DFT results

* HfZrTiNi2Pd2As4 [Pm]: DFT (r2SCAN) density of states at the Fermi level with spin-orbit coupling 0.12 per eV per atom
* Cd2NiTeO6 [P21/c], (011) surface: r²SCAN+rVV10 (remark: about 1.3 eV more on a face of like energy) surface χ (semilocal DFT) 4.35 eV, surface semi-local DFT ionization potential (IP) 5.81 eV
* KSrCO3F [P-6m2, No. 187]: DFT (PBEsol) (remark: without LO-TO splitting) maximum zone-center phonon frequency (no LO-TO splitting) 1430 1/cm
* CsTi2Cl7 [P2/c]: r²SCAN+U+rVV10 me* (DOS) 7.3 m_0, Nc at room temperature 4.9e+20 per cm³, CB1–CB2 separation within the CBM spin channel 0.00 eV, effective hole mass for density of states calculations 21 m_0, effective density of states at the valence band edge at room temperature 2.4e+21 per cm³, E(VB) − E(VB−1) in the spin channel of the valence-band maximum 0.00 eV
* Mg2RhAu6 [C2/m]: DFT (r2SCAN) Rh 4d PDOS per atom integrated over occupied states 8.7, centroid of the occupied Rh 4d PDOS (EF = 0) -1.68 eV, Au 5d PDOS per atom integrated over occupied states 9.8, centroid of the occupied Au 5d PDOS (EF = 0) -4.56 eV
* ordered Ag2AuTa0.5Nb0.5Se1.5S2.5 [Pm, No. 6]: hybrid DFT (HSE06) (remark: doubtful: it includes the strain energy of another functional's geometry) energy of mixing ΔE_mix (reference states: Ag4Au2TaNbS8 and Ag4Au2TaNbSe8, both in space group P-4m2) -2.745 meV atom⁻¹
* FrCuH4 [C2/m, No. 12]: DFT (r2SCAN) hole effective mass along the b axis 1.6 m_0, mh* (∥ c) 3.1 m_0, mh* (⊥ bc plane) 5.5 m_0
* Cr3B7O13I boracite: hybrid DFT (HSE06) calculated direct band gap 3.88 eV, calculated fundamental gap including spin–orbit effects 3.82 eV
* Sr2MnTiO6 [P4/mmm, No. 123]: r²SCAN+U shifted to the HSE06 gap calculated blueshift of the absorption onset from the bandgap 0.45 eV, direct absorption edge (α = 10 μm⁻¹) 2.66 eV, α_direct at λ = 589 nm 0.079 per μm, η_max of an ideal 0.5 μm thick solar cell (direct transitions only) 14.1 %
* CsSm(CO3)2 [C2/c, No. 15], point defect Sm(i): r²SCAN with HSE06 band edges (remark: further charges may be stable) ZPL (h⁺ capture at q = +1) 3.44 eV, Franck-Condon shift dFC for capture of a hole by a center of charge +1 1.40 eV, average phonon energy for hole capture in charge state +1 103 meV, lower limit on the Huang–Rhys factor for hole capture by a center of charge +1 13.6, free-to-bound emission peak (radiative hole capture, initial q = +1) 2.04 eV
* Ca2MnRh3Ge4 [P-4m2]: DFT (r2SCAN) shear modulus μ 31.3 GPa, Young's modulus of elasticity 85.7 GPa, Poisson's ratio 0.37, mass density 6.75 g/cc, bulk modulus (K) 108 GPa, elastic anisotropy (universal index) 0.47
* iridium diboride (IrB2) [Pmmn, No. 59]: DFT (PBEsol) lowest optical phonon frequency at Γ (imaginary shown as negative) 63.53 1/cm